According to DFT-HSE06, NiN2Se2 [C2/m] has a calculated E_g of 0.49 eV.

According to r²SCAN+U+rVV10, VAgNa4Cl8 [Cmmm] has a calculated E_g of 1.03 eV.